{"compound": "alpha-NaMnO2", "space_group": "C2/m", "system": "at 600 K", "method": "r2SCAN+U", "frequency below which phonons contribute 50% of κ_L [cm⁻¹]": 158, "frequency below which phonons contribute 90% of κ_L [cm⁻¹]": 451}